First-principles data

With r2SCAN+SOC, we obtain for Ge2TeSe in Pm, #6 (remark: The undoped crystal's own electrons and holes change the coefficient by 10 μV/K or more up to 10¹⁸ per cm³ at 300 K, up to 10¹⁹ at 600 K and up to 10²⁰ at 900 K, and the second set's often at heavier doping and lower temperature too. Those values hang on the gap, and on giving electrons and holes the same relaxation time. r2SCAN usually makes a gap too narrow. HSE06 gives these bands a gap of 0.11 eV) a undoped Seebeck coefficient with scattering by density of states (300 K) of 56 μV/K, a undoped Seebeck coefficient with scattering by density of states (600 K) of 44 μV/K and a undoped Seebeck coefficient with scattering by density of states (900 K) of 24 μV/K.
Calculations on galena (PbS) in Fm-3m with HSE06+SOC yield a undoped Seebeck coefficient with scattering by density of states (300 K) of 23 μV/K, a undoped Seebeck coefficient with scattering by density of states (600 K) of 10 μV/K and a undoped Seebeck coefficient with scattering by density of states (900 K) of 1 μV/K.
With HSE06+SOC, we obtain for W2SeS3 in P-6m2, #187 a undoped Seebeck coefficient with scattering by density of states (600 K) of 504 μV/K and a undoped Seebeck coefficient with scattering by density of states (900 K) of 366 μV/K.
With HSE06+SOC, we obtain for AgCuZrTe3 in C2/m, #12 a undoped Seebeck coefficient with scattering by density of states (300 K) of 825 μV/K, a undoped Seebeck coefficient with scattering by density of states (600 K) of 384 μV/K and a undoped Seebeck coefficient with scattering by density of states (900 K) of 234 μV/K.
Calculations on Lu3BC3 in Cmcm, #63 with r2SCAN+SOC (remark: The undoped crystal's own electrons and holes change the coefficient by 10 μV/K or more up to 10²¹ per cm³ at 300 K, up to 10²¹ at 600 K and up to 10²¹ at 900 K, and the second set's often at heavier doping and lower temperature too. Those values, of which some even have their sign reversed, hang on the overlap, and on giving electrons and holes the same relaxation time. r2SCAN can close a real gap) yield a undoped Seebeck coefficient with scattering by density of states (900 K) of 13 μV/K.
Calculations on HgSnSe in P3m1, #156 with HSE06+SOC yield a undoped Seebeck coefficient with scattering by density of states (300 K) of -5 μV/K, a undoped Seebeck coefficient with scattering by density of states (600 K) of -6 μV/K and a undoped Seebeck coefficient with scattering by density of states (900 K) of -2 μV/K.
Calculations on Ba2Si in Pnma, #62 with r2SCAN+SOC (remark: The undoped crystal's own electrons and holes change the coefficient by 10 μV/K or more up to 10¹⁸ per cm³ at 300 K, up to 10¹⁹ at 600 K and up to 10²⁰ at 900 K, and the second set's often at heavier doping and lower temperature too. Those values, of which some even have their sign reversed, hang on the gap, and on giving electrons and holes the same relaxation time. r2SCAN usually makes a gap too narrow. HSE06 gives these bands a gap of 0.32 eV) yield a undoped Seebeck coefficient with scattering by density of states (300 K) of -191 μV/K, a undoped Seebeck coefficient with scattering by density of states (600 K) of -109 μV/K and a undoped Seebeck coefficient with scattering by density of states (900 K) of -93 μV/K.
Calculations on AgBiMo2O8 in I-4m2 with r2SCAN+SOC yield a undoped Seebeck coefficient with scattering by density of states (900 K) of -974 μV/K.
With r2SCAN+SOC, we obtain for rock-salt ZnO in Fm-3m a undoped Seebeck coefficient with scattering by density of states (900 K) of -791 μV/K.
With r2SCAN+SOC, we obtain for Mg2ZnN2 in I4/mmm, #139 (remark: The undoped crystal's own electrons and holes change the coefficient by 10 μV/K or more up to 10¹⁸ per cm³ at 600 K and up to 10¹⁹ at 900 K, and the second set's often at heavier doping and lower temperature too. Those values, of which some even have their sign reversed, hang on the gap, and on giving electrons and holes the same relaxation time. r2SCAN usually makes a gap too narrow. HSE06 gives these bands a gap of 1.33 eV) a undoped Seebeck coefficient with scattering by density of states (600 K) of -583 μV/K and a undoped Seebeck coefficient with scattering by density of states (900 K) of -391 μV/K.
With HSE06+SOC, we obtain for RuGa2 in Fddd, #70 a undoped Seebeck coefficient with scattering by density of states (600 K) of 450 μV/K and a undoped Seebeck coefficient with scattering by density of states (900 K) of 291 μV/K.
Calculations on Cu2ZnSiTeSe3 in Cm, #8 with HSE06+SOC yield a undoped Seebeck coefficient with scattering by density of states (900 K) of -676 μV/K.
Calculations on YCuPb in P63mc with HSE06+SOC yield a undoped Seebeck coefficient with scattering by density of states (300 K) of 2 μV/K, a undoped Seebeck coefficient with scattering by density of states (600 K) of 9 μV/K and a undoped Seebeck coefficient with scattering by density of states (900 K) of 14 μV/K.
Calculations on GeAsSe in Pnna, #52 with r2SCAN+SOC yield a undoped Seebeck coefficient with scattering by density of states (900 K) of -922 μV/K.
Calculations on TiSb2 in I4/mcm, #140 with HSE06+SOC yield a undoped Seebeck coefficient with scattering by density of states (300 K) of 8 μV/K, a undoped Seebeck coefficient with scattering by density of states (600 K) of 12 μV/K and a undoped Seebeck coefficient with scattering by density of states (900 K) of 12 μV/K.
With r2SCAN+SOC, we obtain for Ga3AlP4 in P-43m, #215 a undoped Seebeck coefficient with scattering by density of states (900 K) of -150 μV/K.
Calculations on Hg4BeSe5 in I-4, #82 with HSE06+SOC yield a undoped Seebeck coefficient with scattering by density of states (300 K) of -821 μV/K, a undoped Seebeck coefficient with scattering by density of states (600 K) of -392 μV/K and a undoped Seebeck coefficient with scattering by density of states (900 K) of -250 μV/K.
With HSE06+SOC, we obtain for ZrCoP in Pnma, #62 a undoped Seebeck coefficient with scattering by density of states (300 K) of -25 μV/K, a undoped Seebeck coefficient with scattering by density of states (600 K) of -46 μV/K and a undoped Seebeck coefficient with scattering by density of states (900 K) of -50 μV/K.
Calculations on Zn2TiO4 in Imma, #74 with r2SCAN+SOC yield a undoped Seebeck coefficient with scattering by density of states (900 K) of -499 μV/K.
With r2SCAN+SOC, we obtain for Zn8TeSe7 in F-43m, #216 a undoped Seebeck coefficient with scattering by density of states (900 K) of -801 μV/K.
Calculations on BiSbTe2S in R3m, #160 with r2SCAN+SOC (remark: The undoped crystal's own electrons and holes change the coefficient by 10 μV/K or more up to 10¹⁸ per cm³ at 300 K, up to 10¹⁹ at 600 K and up to 10²⁰ at 900 K, and the second set's often at heavier doping and lower temperature too. Those values hang on the gap, and on giving electrons and holes the same relaxation time. r2SCAN usually makes a gap too narrow. HSE06 gives these bands a gap of 0.05 eV) yield a undoped Seebeck coefficient with scattering by density of states (900 K) of -71 μV/K.
Calculations on hexagonal CuS with HSE06+SOC yield a undoped Seebeck coefficient with scattering by density of states (300 K) of -3 μV/K, a undoped Seebeck coefficient with scattering by density of states (600 K) of -4 μV/K and a undoped Seebeck coefficient with scattering by density of states (900 K) of -4 μV/K.
Calculations on Cd7ZnTe8 in F-43m, #216 with r2SCAN+SOC (remark: The undoped crystal's own electrons and holes change the coefficient by 10 μV/K or more up to 10¹⁸ per cm³ at 900 K, and the second set's often at heavier doping and lower temperature too. Those values hang on the gap, and on giving electrons and holes the same relaxation time. r2SCAN usually makes a gap too narrow. HSE06 gives these bands a gap of 1.32 eV) yield a undoped Seebeck coefficient with scattering by density of states (600 K) of -807 μV/K and a undoped Seebeck coefficient with scattering by density of states (900 K) of -535 μV/K.
With r2SCAN+SOC, we obtain for cubic perovskite RbHgF3 in Pm-3m (remark: The undoped crystal's own electrons and holes change the coefficient by 10 μV/K or more up to 10¹⁸ per cm³ at 900 K, and the second set's often at heavier doping and lower temperature too. Those values hang on the gap, and on giving electrons and holes the same relaxation time. r2SCAN usually makes a gap too narrow. HSE06 gives these bands a gap of 2.21 eV) a undoped Seebeck coefficient with scattering by density of states (600 K) of -818 μV/K and a undoped Seebeck coefficient with scattering by density of states (900 K) of -548 μV/K.